IrPtNi2Al4 [I4mm] by HSE06 hybrid DFT -> unit cell volume (16 atoms) 207.4 Å³, volume per atom 12.96 Å³
ScBe5 [P6/mmm] by r2SCAN meta-GGA -> unit cell volume 62.46 Å³, number of atoms in the cell 6, volume per atom 10.41 Å³